DFT results

| Formula | Symmetry | Functional | Remark | Total magnetic moment [μB per formula unit] |
|---|---|---|---|---|
| GaSbO₄ (gallium antimonate) | Pnc2, #30 | r²SCAN | - | 0.00 |
| Mg₃(BO₃)₂ (magnesium orthoborate) | R-3c, #167 | r²SCAN | - | 0.00 |
| Li₂SnO₃ (lithium stannate) | C2/c, #15 | r2SCAN+U | - | 0.00 |
| AlHf₃N₅ | Pm, #6 | r²SCAN | - | 0.00 |
| Y₅RhSi₄ | P2₁/m, #11 | r²SCAN | - | 0.00 |
| Mn₅Si₃O₁₂ | C2/c, #15 | r²SCAN | the magnetic order is undecided | 23.0 |
| Zr₃CoNi₂Zn₃ | P-62m, #189 | PBEsol+SOC | - | 0.00 |
| CdSb (cadmium antimonide) | P2₁/c, #14 | r²SCAN | - | 0.00 |
| Nb3N4 | I4/mmm | r²SCAN | - | 0.00 |
| MnPdNi6 | P4/mmm | LDA | another spin order may be lower | 6.46 |
| fergusonite LaNbO4 | C2/c | r²SCAN | - | 0.00 |
| K₂Ga₂As₂O₇ | Imm2, #44 | r2SCAN+rVV10 | - | 0.00 |
| CrSi (chromium monosilicide) | P6₃/mmc, #194 | LDA | another spin order may be lower | 1.66 |
| HgCrNpO₆ | C2/c, #15 | r²SCAN | - | 3.00 |
| anti-ThCr2Si2-type Gd₂BiO₂ | - | r²SCAN | - | 0.00 |
| CoFe₃O₆ | R3, #146 | r²SCAN | - | 5.0 |